Computed values

| compound | space group | system | theory | remark | surface energy [J/m²] |
|---|---|---|---|---|---|
| Os4Ga2Al2Ge3(110) surface | #116 | - | r2SCAN meta-GGA | may be polar | 2.13 |
| FeRu2Al4Si | P4/mmm | (110) surface | r2SCAN meta-GGA | - | 1.71 |
| NaSrP(11-20) surface | #189 | - | r2SCAN meta-GGA | may be polar | 0.77 |
| Ca5Rh2(100) surface | #15 | Ca-terminated, with Rh beneath | r2SCAN meta-GGA | - | 0.64 |
| YPtSi(001) surface | #62 | PtSi-terminated, with Y beneath | r2SCAN meta-GGA | - | 1.77 |
| Cd2ZnS2Te(010) surface | #44 | 6.3 Å slab | PET-MAD-S 1.6 (machine-learned potential) | - | 0.44 |
| Mg3HfPd4(110) surface | #123 | 9.2 Å slab | r2SCAN meta-GGA | - | 1.29 |
| chalcopyrite ZnGeSb2(102) surface | - | - | r2SCAN meta-GGA | - | 0.61 |